DFT results

According to HSE, tetragonal CuZn2BO4 [I-42m] has a cell volume V of 158.1 Å³ and a number of atoms in the cell of 16.
At the r²SCAN+D3(BJ) level, Ga4SeS3 [C2/m] shows a cell volume V of 716.1 Å³ and a number of formula units Z of 4.
At the PET-OMAD-S (machine-learned potential) level, Ag2Se [P212121] shows a cell volume V (12 atoms) of 227.4 Å³ and a volume per atom of 18.95 Å³.
At the revPBE level, B32 LiIn shows a cell volume V of 340.3 Å³ and a number of atoms in the cell of 16.
At the r²SCAN level, monoclinic Hg7S2Te5 [Cm] shows a cell volume V (28 atoms) of 912.6 Å³.
According to MACE-MPA-0 (machine-learned potential), cubic intermetallic Li2CuIn [F-43m] has a cell volume V of 255.8 Å³ and a number of atoms in the cell of 16.
At the r²SCAN-L level, rhombohedral HgSiCl6 [R-3] shows a cell volume V (hexagonal axes) of 539.5 Å³ and a number of formula units Z of 3.
At the MACE-MPA-0 (machine-learned potential) level, KMnF3 [P4/mmm] shows a cell volume V (Z = 1) of 78.21 Å³.
According to r²SCAN+D3(BJ)-ATM, monoclinic silver tantalum oxide AgTaO3 [C2/m] has a cell volume V of 562.8 Å³, a number of formula units Z of 8 and a volume per atom of 14.07 Å³.
According to r²SCAN, tetragonal Na2ZnSiTe4 [I-4] has a cell volume V of 522.6 Å³ and a number of formula units Z of 2.
According to r²SCAN, monoclinic cesium strontium thorium oxide Cs2SrThO4 [P2/m] has a cell volume V of 168.1 Å³, a number of atoms in the cell of 8 and a volume per atom of 21.01 Å³.
According to r²SCAN+D3(BJ), triclinic C16H20Te2 [P-1] has a cell volume V of 384.9 Å³, a number of atoms in the cell of 38 and a volume per atom of 10.13 Å³.
At the GGA-PBEsol level, orthorhombic chromium manganese iron silicide Cr2Mn2Fe2Si5 [Ibam] shows a cell volume V (Z = 4) of 491.0 Å³.
At the rev-vdW-DF2 level, rhombohedral SnGeSe2 [R-3m] shows a cell volume V (hexagonal axes) of 309.1 Å³ and a number of formula units Z of 3.
According to PET-OMat-S (machine-learned potential), trigonal indium gallium aluminum nitride InGaAlN3 [P3m1] has a cell volume V of 153.0 Å³ and a number of atoms in the cell of 12.
According to LDA, tetragonal WGeSi [I4mm] has a cell volume V (Z = 2) of 83.22 Å³.